First-principles data

According to r2SCAN+SOC, KSrVF6 (P-31c) has an orbital contribution to the V magnetic moment with spins oriented along the c axis of -0.025 μ_B and a V orbital magnetic moment (spin quantization axis along [1 −1 0]) of -0.040 μ_B.

At the r2SCAN+SOC level, TiMnB (P-62m) shows an orbital contribution to the Ti magnetic moment with spins oriented along the c axis of -0.004 μ_B and an orbital moment of Ti for a-axis magnetisation of -0.005 μ_B.

According to r2SCAN+SOC, MnVF6 (P-1) has an orbital moment per Mn atom for M ∥ [0.85 1 −0.51] of -0.003 μ_B, an orbital moment per V atom for M ∥ [0.85 1 −0.51] of -0.011 μ_B, an orbital moment per Mn atom for M ∥ [0.48 −0.73 1] of -0.002 μ_B and an orbital moment per V atom for M ∥ [0.48 −0.73 1] of -0.030 μ_B.

According to r2SCAN+SOC, V3Cr3Sn2 (R32) has a V orbital magnetic moment (spin quantization axis along [110]) of -0.023 μ_B.

At the r2SCAN+SOC level, Co2Ni6Rh (C2/m) shows a Co orbital magnetic moment (spin quantization axis along [4 0 −3]) of 0.086 μ_B.

At the r2SCAN+SOC level, MgMnRuGa (F-43m) shows a Ru orbital magnetic moment (spin quantization axis along [110]) of 0.004 μ_B.

According to r2SCAN+SOC, Sc3Co2Ru (P4/mmm) has an orbital contribution to the Co magnetic moment with spins oriented along the c axis of 0.039 μ_B and an orbital moment of Co for a-axis magnetisation of 0.044 μ_B.

According to r2SCAN+SOC, LiHgZn2F8 (Cmmm) has an orbital contribution to the Hg magnetic moment with spins oriented along the c axis of 0.061 μ_B and an orbital moment of Hg for a-axis magnetisation of 0.074 μ_B.

At the r2SCAN+SOC level, Ba2CrO3Cl (P4/nmm) shows an orbital contribution to the Cr magnetic moment with spins oriented along the c axis of -0.027 μ_B and an orbital moment of Cr for a-axis magnetisation of -0.027 μ_B.

At the r2SCAN+SOC level, NbMnCo2 (P4/mmm) shows an orbital contribution to the Co magnetic moment with spins oriented along the c axis of 0.044 μ_B and an orbital moment of Co for a-axis magnetisation of 0.045 μ_B.

According to r2SCAN+SOC, TiCoRhGe (F-43m) has an orbital moment of Ti for a-axis magnetisation of 0.006 μ_B, an orbital moment of Co for a-axis magnetisation of 0.039 μ_B and an orbital moment of Rh for a-axis magnetisation of 0.008 μ_B.

At the r2SCAN+SOC level, CoPt2 (I41/amd) shows an orbital contribution to the Co magnetic moment with spins oriented along the c axis of 0.060 μ_B.

According to r2SCAN+SOC, VCo9Al2 (P4/mmm) has an orbital moment of V for a-axis magnetisation of -0.015 μ_B.

At the r2SCAN+SOC level, ScNbCoRu (P4mm) shows an orbital contribution to the Sc magnetic moment with spins oriented along the c axis of -0.002 μ_B, an orbital contribution to the Nb magnetic moment with spins oriented along the c axis of 0.001 μ_B, an orbital contribution to the Co magnetic moment with spins oriented along the c axis of 0.051 μ_B, an orbital moment of Nb for a-axis magnetisation of 0.004 μ_B and an orbital moment of Co for a-axis magnetisation of 0.049 μ_B.

At the r2SCAN+SOC level, CrNiRh (Imm2) shows an orbital contribution to the Ni magnetic moment with spins oriented along the c axis of 0.017 μ_B.

At the r2SCAN+SOC level, ScCo2Sn (P63/mmc) shows an orbital moment of Co for a-axis magnetisation of 0.057 μ_B and an orbital contribution to the Co magnetic moment with spins oriented along the c axis of 0.053 μ_B.

At the r2SCAN+SOC level, Cs2LiMn(CN)6 (Fm-3m) shows an orbital contribution to the Mn magnetic moment with spins oriented along the c axis of -0.001 μ_B and an orbital moment of Mn for a-axis magnetisation of 0.017 μ_B.

According to r2SCAN+SOC, VRhPd (Cmcm) has an orbital moment of Pd for a-axis magnetisation of 0.003 μ_B, an orbital contribution to the V magnetic moment with spins oriented along the c axis of -0.003 μ_B and an orbital contribution to the Pd magnetic moment with spins oriented along the c axis of 0.001 μ_B.

At the r2SCAN+SOC level, B2 VMn shows an orbital moment of V for a-axis magnetisation of -0.024 μ_B and an orbital moment of Mn for a-axis magnetisation of 0.006 μ_B.

According to r2SCAN+SOC, CrSeS (P21/m) has a S orbital magnetic moment (spin quantization axis along [304]) of -0.002 μ_B.

At the r2SCAN+SOC level, MnFeIr2 (P4/mmm) shows an orbital contribution to the Mn magnetic moment with spins oriented along the c axis of 0.047 μ_B, an orbital contribution to the Fe magnetic moment with spins oriented along the c axis of 0.080 μ_B and an orbital moment of Mn for a-axis magnetisation of 0.065 μ_B.

According to r2SCAN+SOC, FeCoSi (P-62m) has an orbital contribution to the Co magnetic moment with spins oriented along the c axis of 0.031 μ_B and an orbital moment of Co for a-axis magnetisation of 0.029 μ_B.

At the r2SCAN+SOC level, Ti2CoNiPt2Al2 (P-4m2) shows an orbital moment of Ti for a-axis magnetisation of 0.008 μ_B.

According to r2SCAN+SOC, TlVCl3 (P63/mmc) has an orbital contribution to the V magnetic moment with spins oriented along the c axis of -0.025 μ_B and a V orbital magnetic moment (spin quantization axis along b) of -0.023 μ_B.

At the r2SCAN+SOC level, FeNi2CuN (P4/mmm) shows an orbital contribution to the Fe magnetic moment with spins oriented along the c axis of 0.055 μ_B.

According to r2SCAN+SOC, TaV2Ga (P4/mmm) has an orbital contribution to the V magnetic moment with spins oriented along the c axis of -0.054 μ_B and an orbital moment of V for a-axis magnetisation of -0.062 μ_B.

At the r2SCAN+SOC level, Fe2CrSe4 (P-1) shows an orbital moment per Fe atom for M ∥ [0.28 1 0.34] of 0.064 μ_B and an orbital moment per Fe atom for M ∥ [1 −0.69 0.73] of 0.060 μ_B.

According to r2SCAN+SOC, CoTaTe2 (P21/c) has a Co orbital magnetic moment (spin quantization axis along b) of 0.076 μ_B and a Ta orbital magnetic moment (spin quantization axis along b) of -0.002 μ_B.

At the r2SCAN+SOC level, LaCo2PN (Cmcm) shows an orbital contribution to the Co magnetic moment with spins oriented along the c axis of 0.080 μ_B and an orbital moment of Co for a-axis magnetisation of 0.074 μ_B.

According to r2SCAN+SOC, CrMn5Co2 (I4/mmm) has an orbital contribution to the Co magnetic moment with spins oriented along the c axis of 0.045 μ_B.

According to r2SCAN+SOC, CaNiRh2B (P4/mmm) has an orbital contribution to the Ni magnetic moment with spins oriented along the c axis of 0.031 μ_B.

At the r2SCAN+SOC level, ZrCrB4 (Cmmm) shows an orbital contribution to the Cr magnetic moment with spins oriented along the c axis of 0.000 μ_B.